| Crystal | Method | Remark | Optical dielectric constant of the film along the surface normal |
|---|---|---|---|
| body-centered cubic W (110) with a trigonal GeO2 (10-10) overlayer | r²SCAN+rVV10 | this method missed its lab check | 2.99 |